DFT results

Within DFT-PBEsol, GdLaAg4Sn4 (P4mm, tetragonal) is found to have a unit cell volume of 234.3 Å³ and a number of formula units Z of 1. Within DFT (r2SCAN), SrSnO2 (P4/nmm) is found to have a unit cell volume of 1319 Å³ and a number of atoms in the cell of 80. Within DFT (r2SCAN), AcMgIO6 (P312, trigonal) is found to have a unit cell volume of 127.6 Å³, a number of formula units Z of 1 and a volume per atom of 14.18 Å³. In2AlP2Sb (P-3m1, trigonal) was studied in PET-MAD-S 1.6 (machine-learned potential), where its unit cell volume (Z = 1) equals 128.4 Å³ and its volume per atom equals 21.40 Å³. V2N3 (P-3m1, trigonal) was studied in DFT (r2SCAN), where its unit cell volume equals 53.75 Å³ and its number of atoms in the cell equals 5. Y4As2S3 (P-6m2, hexagonal) was studied in DFT (LDA), where its unit cell volume equals 216.2 Å³ and its number of atoms in the cell equals 9. LaCoSi (P4/nmm, tetragonal) was studied in DFT-PBEsol, where its unit cell volume equals 114.5 Å³ and its number of atoms in the cell equals 6. Within DFT (r2SCAN), CsLiY2O4 (R3m, rhombohedral) is found to have a unit cell volume (hexagonal axes) of 381.6 Å³ and a number of formula units Z of 3.